Calculated properties

With DFT-r2SCAN, we obtain for TiTaC2 (R-3m) an energy given off on taking up solid Al of 0.13 eV per Al atom and a mass that the first step takes up as Al of 15.4 %.